Calculated properties

Q: What does r2SCAN+rVV10 give for LiCuIn2Te4 (space group I-4)?
A: The E(VB) − E(VB−1) is 0.00 eV.